Calculated properties

revPBE run on zinc blende SnGe finished: cell volume (8 atoms) = 244.5 Å³, volume per atom = 30.57 Å³
PBEsol run on NbNaNCl (space group P-6m2, hexagonal) finished: conventional cell volume = 117.3 Å³, number of formula units Z = 2
GFN1-xTB (tight binding) run on Ge3Si2 (space group Imm2, orthorhombic) finished: unit cell volume = 467.4 Å³, number of formula units Z = 4
HSE06 run on Ga5NPAs3 (space group Imm2, orthorhombic) finished: unit-cell volume = 393.1 Å³, number of atoms in the cell = 20
TPSS run on ZrSiC2 (space group P63mc, hexagonal) finished: cell volume V = 107.4 Å³, number of atoms in the cell = 8
LDA run on ReWS2Se2 (space group P-6m2, hexagonal) finished: volume of the conventional unit cell = 109.7 Å³, number of atoms in the cell = 6
r2SCAN run on Eu2S3O12 (space group R-3c, rhombohedral) finished: volume of the conventional unit cell (hexagonal axes, Z = 6) = 1845 Å³
LDA run on In4Au3Co (space group P-3m1, trigonal) finished: volume of the conventional unit cell (Z = 1) = 159.1 Å³, volume per atom = 19.88 Å³
r2SCAN run on Co6Si2B (space group P-62m, hexagonal) finished: volume of the conventional unit cell (Z = 1) = 90.36 Å³, volume per atom = 10.04 Å³
r2SCAN run on RuBa2H5 (space group I4mm, tetragonal) finished: unit cell volume (Z = 2) = 258.2 Å³
r2SCAN run on Zr2Hf3Sb2 (space group C2/m, monoclinic) finished: cell volume (14 atoms) = 317.4 Å³
PBE run on MnCrAs2 (space group Pmc21, orthorhombic) finished: unit cell volume = 118.7 Å³, number of atoms in the cell = 8, volume per atom = 14.84 Å³
PBEsol run on HfCu3S4 (space group P-43m) finished: cell volume = 162.5 Å³, number of atoms in the cell = 8, volume per atom = 20.31 Å³
r2SCAN+rVV10 run on SrLi3GeN2 (space group P21/m, monoclinic) finished: volume of the conventional unit cell = 181.4 Å³, number of atoms in the cell = 14
r2SCAN run on TiNbCrMnNi (space group Cm) finished: cell volume (50 atoms) = 710.0 Å³
SevenNet-l3i5 (machine-learned potential) run on CoMn2Ge (space group F-43m, cubic) finished: conventional cell volume = 189.5 Å³, number of atoms in the cell = 16
r2SCAN run on Cs2HgGeCl6 (space group Fm-3m) finished: volume of the unit cell (Z = 4) = 1190 Å³
PBEsol run on Ni4Nb (space group I4/m, tetragonal) finished: unit-cell volume = 116.1 Å³, number of formula units Z = 2, volume per atom = 11.61 Å³
r2SCAN+D4 run on (C2H5ON)(As4O6) (space group P-1, triclinic) finished: unit-cell volume = 526.7 Å³, number of atoms in the cell = 38
PET-OMat-S (machine-learned potential) run on SnPb4S3Se2 (space group I4mm, tetragonal) finished: cell volume = 558.5 Å³, number of atoms in the cell = 20
HSE06 run on Zn2PdNi3La4 (space group Cm, monoclinic) finished: cell volume V (Z = 2) = 425.7 Å³
PET-MAD-S 1.6 (machine-learned potential) run on Mg2AsN3 (space group Cmc21, orthorhombic) finished: volume of the unit cell = 287.8 Å³, number of formula units Z = 4, volume per atom = 11.99 Å³
PBE run on Cr2Si (space group P-3m1, trigonal) (remark: doubtful) finished: unit cell volume = 71.50 Å³, number of formula units Z = 2
SCAN+rVV10 run on ZnIn2GeO6 (space group R-3) finished: unit-cell volume (hexagonal axes, Z = 3) = 329.6 Å³